Calculated properties

At the HSE06 level, Ti at the Si position in a-Si₄N₂O₅ (mean of the individual site values) (remark: this method failed its lab check in oxides; a learned potential made the glass; HSE06 spreads holes too much in silica) shows an effective U for charge state -1 of 1.37 eV. At the HSE06 level, an interstitial Cl atom in a-HfSiO₄ (mean of the individual site values) (remark: this method failed its lab check; a learned potential made the glass) shows an effective U for charge state 0 of -0.64 eV.